{"formula": "CuMnTeS", "sg": "R3m", "xc": "DFT (r2SCAN)", "DOS(EF) (with SOC) [per eV per atom]": 0.48}
{"formula": "CH4I", "sg": "Ama2", "xc": "hybrid DFT (HSE06)", "calculated band gap [eV]": 0.00}